{"formula": "NaBiCd2F8", "sg": "I4/mmm", "xc": "r2SCAN shifted to the HSE06 gap with spin–orbit coupling", "refractive index at long wavelengths": 1.65, "electronic permittivity": 2.73, "refractive index at 589 nm": 1.68, "birefringence at long wavelengths": 0.013, "birefringence at 589 nm": 0.015, "Abbe number": 41}
{"formula": "Y2Mn2O5", "sg": "Pnma", "xc": "r2SCAN+U", "magnetic moment [μB/atom]": 0.00}
{"formula": "InPaO4", "sg": "P4122", "xc": "r²SCAN", "volume [Å³/atom]": 12.7}
{"formula": "Ca3W2N6", "sg": "I4/mmm", "case": "holes", "xc": "HSE06 with spin–orbit coupling", "highest power factor over relaxation time (600 K) [×10¹⁰ W/(m K² s)]": 0.33, "highest power factor over relaxation time (900 K) [×10¹⁰ W/(m K² s)]": 0.43}
{"formula": "LaCuGa2Si", "sg": "Imm2", "xc": "r²SCAN", "field gradient Vzz (La) [×10²¹ V/m²]": 3.90, "field gradient's asymmetry (La)": 0.46, "quadrupole coupling size (La) [MHz]": 19.4, "highest NQR line (La) [MHz]": 4.07, "field gradient Vzz (Cu) [×10²¹ V/m²]": -2.79, "field gradient's asymmetry (Cu)": 0.18}
{"formula": "YSc2Zn", "sg": "P4/mmm", "xc": "HSE06", "density of states within about 0.4 eV of the Fermi level [states/eV per atom]": 0.855}
{"formula": "Pa2AmO7", "sg": "R-3m", "xc": "r2SCAN shifted to the HSE06 gap", "calculated onset above band gap [eV]": 0.28, "onset of direct absorption at 10 per μm [eV]": 2.87, "direct absorption at 589 nm [per μm]": 0.00, "efficiency of an ideal solar cell 0.5 μm thick by direct absorption [%]": 10.9}
{"formula": "BiGaSe3", "sg": "Ama2", "xc": "r2SCAN with spin–orbit coupling", "remark": "The undoped crystal's own electrons and holes change the coefficient by 10 μV/K or more up to 10¹⁸ per cm³ at 900 K, and the second set's often at heavier doping and lower temperature too. Those values hang on the gap, and on giving electrons and holes the same relaxation time. r2SCAN usually makes a gap too narrow. HSE06 gives these bands a gap of 1.48 eV", "undoped conductivity over relaxation time (a, 600 K) [×10¹⁸ per Ω m s]": 5.3e-05, "undoped conductivity over relaxation time (a, 900 K) [×10¹⁸ per Ω m s]": 0.0058, "undoped conductivity over relaxation time (b, 600 K) [×10¹⁸ per Ω m s]": 4.8e-05, "undoped conductivity over relaxation time (b, 900 K) [×10¹⁸ per Ω m s]": 0.0041, "undoped conductivity over relaxation time (c, 600 K) [×10¹⁸ per Ω m s]": 1.4e-05, "undoped conductivity over relaxation time (c, 900 K) [×10¹⁸ per Ω m s]": 0.0015}